crystal & symmetry & theory & mean Bader charge (Ti) [e] & mean Bader charge (O) [e] \\
\hline
Ti$_{2}$O & Pnnm & r2SCAN & 0.73 & -1.46 \\